Crystal; Symmetry; Case; Theory; Remark; Result
PbPtS3Se; C2/m; -; PET-OMAD-S (machine-learned potential); -; "G_VRH 18.70 GPa; E_Hill 47.17 GPa; Poisson's ratio νH in the Hill approximation 0.262; polycrystalline P-wave velocity 2.943 km s⁻¹; shear sound speed (polycrystalline) 1.673 km s⁻¹; Debye temperature from elastic constants 192.2 K"
In3GaTeSe3; Pm; -; PET-MAD-S 1.6 (machine-learned potential); -; "G_VRH 17.57 GPa; E_Hill 43.07 GPa; ω_max(Γ) of the simulation cell 244.6 1/cm; Poisson's ratio νH in the Hill approximation 0.226; polycrystalline P-wave velocity 2.934 km s⁻¹; shear sound speed (polycrystalline) 1.746 km s⁻¹"
ScAsSe; I4/mmm; -; GGA-PBEsol; -; "G_VRH 54.09 GPa; E_Hill 135.7 GPa; C11 167.8 GPa; C12 87.25 GPa; C13 40.91 GPa; C33 160.0 GPa"
Sr5Bi2OTe; P4/mmm; -; SevenNet-0 (machine-learned potential); -; "G_VRH 11.69 GPa; E_Hill 31.53 GPa; C11 62.13 GPa; C12 25.95 GPa; C13 21.39 GPa; C33 53.50 GPa"
CaPdP; P6_3/mmc; -; MACE-MPA-0 (machine-learned potential); -; "G_VRH 31.09 GPa; E_Hill 82.21 GPa; C11 157.6 GPa; C12 90.71 GPa; C13 53.64 GPa; C33 70.71 GPa"
Hg2MgSSe2; P-3m1; -; GGA-PBEsol; -; "G_VRH 27.81 GPa; E_Hill 74.09 GPa; Poisson's ratio νH in the Hill approximation 0.332; polycrystalline P-wave velocity 3.753 km s⁻¹; shear sound speed (polycrystalline) 1.882 km s⁻¹; Debye temperature from elastic constants 225.3 K"
Nb7Cu; I4/mmm; -; PET-OMat-S (machine-learned potential); -; "G_VRH 23.87 GPa; E_Hill 68.20 GPa; C11 202.7 GPa; C12 151.9 GPa; C13 130.3 GPa; C33 206.8 GPa"
WPt5; P-62m; -; EAM (force field); -; "G_VRH 42.49 GPa; E_Hill 120.0 GPa; C11 313.7 GPa; C12 216.6 GPa; C13 167.5 GPa; C33 328.9 GPa"
BaRa2PbF8; P4/mmm; -; PBE0-1/3+SOC; -; "G_VRH 23.81 GPa; E_Hill 63.06 GPa; ω_max(Γ) of the simulation cell 319.8 1/cm; excess enthalpy over a mechanical mixture of Pm-3m BaRa3F8 and Pm-3m BaPb3F8 8.946 meV/atom; Poisson's ratio νH in the Hill approximation 0.324; polycrystalline P-wave velocity 3.735 km s⁻¹"
Sn3GeS6Se2; P3m1; -; rVV10; -; "G_VRH 18.87 GPa; E_Hill 48.16 GPa; C11 106.5 GPa; C12 35.48 GPa; C13 15.96 GPa"
TlInF6; R-3; at the lattice parameters of BiInF6; r²SCAN; -; "G_VRH 16.39 GPa; E_Hill 32.40 GPa; C11 23.17 GPa; C12 -9.94 GPa; C13 12.97 GPa"
Ti3GaC2; P6_3/mmc; -; PET-MAD-S 1.6 (machine-learned potential); -; "G_VRH 114.2 GPa; E_Hill 275.5 GPa; C11 311.9 GPa; C12 84.73 GPa; C13 85.81 GPa; C33 273.0 GPa"
Ru5GeSi4; P4/mmm; -; SevenNet-l3i5 (machine-learned potential); -; "G_VRH 51.42 GPa; E_Hill 144.7 GPa; C11 365.0 GPa; C12 215.2 GPa; C13 220.4 GPa; C33 308.4 GPa"
Ba2TiSnSe6; Fm-3m; -; HSE; -; "G_VRH 24.46 GPa; E_Hill 64.10 GPa; C11 88.53 GPa; C12 40.21 GPa; C44 24.66 GPa; Poisson's ratio νH in the Hill approximation 0.310"
B19 NbPt; -; -; PET-OMAD-S (machine-learned potential); -; "G_VRH 99.60 GPa; E_Hill 260.4 GPa; Poisson's ratio νH in the Hill approximation 0.307; polycrystalline P-wave velocity 4.883 km s⁻¹; shear sound speed (polycrystalline) 2.574 km s⁻¹; Debye temperature from elastic constants 340.7 K"
Sr3ZnO4; Pm-3m; -; rigid-ion Morse (force field); -; "G_VRH 46.04 GPa; E_Hill 116.3 GPa; C11 177.1 GPa; C12 34.03 GPa; C44 34.02 GPa; Poisson's ratio νH in the Hill approximation 0.263"
Mn3Pd4In; I4/mmm; -; PET-OMat-S (machine-learned potential); not the ground state; "G_VRH 37.54 GPa; E_Hill 102.2 GPa; C11 174.3 GPa; C12 70.25 GPa; C13 120.5 GPa; C33 147.9 GPa"
AgZnInSe3; Cm; -; SOGGA; -; "G_VRH 17.64 GPa; E_Hill 48.09 GPa; Poisson's ratio νH in the Hill approximation 0.363; polycrystalline P-wave velocity 3.781 km s⁻¹; shear sound speed (polycrystalline) 1.752 km s⁻¹; Debye temperature from elastic constants 200.2 K"
Sr2MgPb3; Cm; -; MACE-MPA-0 (machine-learned potential); -; "G_VRH 11.15 GPa; E_Hill 29.29 GPa; Poisson's ratio νH in the Hill approximation 0.313; polycrystalline P-wave velocity 2.453 km s⁻¹; shear sound speed (polycrystalline) 1.280 km s⁻¹; Debye temperature from elastic constants 132.4 K"
Ga6As5Sb; Pmm2; -; GFN1-xTB (tight binding); -; "G_VRH 27.93 GPa; E_Hill 71.95 GPa; Poisson's ratio νH in the Hill approximation 0.288; Vickers hardness HV from an empirical formula 4.218 GPa; polycrystalline P-wave velocity 4.295 km s⁻¹; shear sound speed (polycrystalline) 2.344 km s⁻¹"
CoPtNi4; Pm; -; PET-OMat-S (machine-learned potential); -; "G_VRH 95.80 GPa; E_Hill 247.9 GPa; Poisson's ratio νH in the Hill approximation 0.294; polycrystalline P-wave velocity 5.339 km s⁻¹; shear sound speed (polycrystalline) 2.885 km s⁻¹; Debye temperature from elastic constants 421.6 K"
Pt2CuZn; I4/mmm; -; PET-OMAD-S (machine-learned potential); -; "G_VRH 62.67 GPa; E_Hill 169.8 GPa; C11 271.9 GPa; C12 152.2 GPa; C13 174.3 GPa; C33 216.9 GPa"
In3Ga3P2As4; P3m1; -; PET-OMAD-S (machine-learned potential); -; "G_VRH 31.15 GPa; E_Hill 79.68 GPa; C11 102.3 GPa; C12 42.47 GPa; C13 31.21 GPa; C33 127.2 GPa"
Ti2PtNiSi2; R3m; -; PET-OMat-S (machine-learned potential); -; "G_VRH 81.18 GPa; E_Hill 208.8 GPa; C11 271.5 GPa; C12 112.8 GPa; C13 101.8 GPa; C33 290.2 GPa"
magnesium nitride; P6_3/mmc; -; r²SCAN; -; "G_VRH 80.90 GPa; E_Hill 197.9 GPa; C11 227.4 GPa; C12 96.54 GPa; C13 50.69 GPa"
MoOF4; C2/c; -; rVV10; -; "G_VRH 6.90 GPa; E_Hill 17.88 GPa; Poisson's ratio νH in the Hill approximation 0.296"
RuPt2Zn; P4/mmm; -; PET-MAD-S 1.6 (machine-learned potential); -; "G_VRH 77.37 GPa; E_Hill 207.0 GPa; C11 271.5 GPa; C12 202.4 GPa; C13 170.1 GPa; C33 283.8 GPa"
Nb2RuNiSn2; I-42d; -; GGA-PBEsol; -; "G_VRH 71.86 GPa; E_Hill 188.4 GPa; C11 269.9 GPa; C12 116.0 GPa; C13 113.9 GPa"
HfZr3P4; P-6m2; -; PET-OMAD-S (machine-learned potential); -; "G_VRH 73.51 GPa; E_Hill 187.4 GPa; ω_max(Γ) of the simulation cell 387.4 1/cm; energy per atom referenced to the P3m1 atomic arrangement -0.171 meV/atom; Poisson's ratio νH in the Hill approximation 0.275; polycrystalline P-wave velocity 5.966 km s⁻¹"
Ca4Pt; P2/m; -; PET-OMat-S (machine-learned potential); -; "G_VRH 8.86 GPa; E_Hill 23.14 GPa; Poisson's ratio νH in the Hill approximation 0.306; polycrystalline P-wave velocity 3.139 km s⁻¹; shear sound speed (polycrystalline) 1.661 km s⁻¹; Debye temperature from elastic constants 166.3 K"
InGa4P2As3; R3m; -; GFN1-xTB (tight binding); -; "G_VRH 30.82 GPa; E_Hill 79.67 GPa; C11 109.5 GPa; C12 43.18 GPa; C13 37.20 GPa; C33 122.8 GPa"
Cd3Hg2Zn2Te7; R3m; -; GGA-PBEsol; -; "G_VRH 15.66 GPa; E_Hill 41.92 GPa; C11 66.81 GPa; C12 32.09 GPa; C13 29.00 GPa; C33 75.36 GPa"